Pd3Co5 [P4/nmm, tetragonal] / r²SCAN / unit-cell volume (Z = 4): 401.6 Å³ / volume per atom: 12.55 Å³
Ti2Zn2CuF14 [P21, monoclinic] / r2SCAN+U / unit-cell volume (Z = 2): 475.8 Å³ / volume per atom: 12.52 Å³
Ni4PtRh5 [P3m1, trigonal] / PBEsol / unit cell volume: 126.8 Å³ / number of formula units Z: 1
GaAg [Pm-3m, cubic] / LAK / conventional cell volume: 38.12 Å³ / number of formula units Z: 1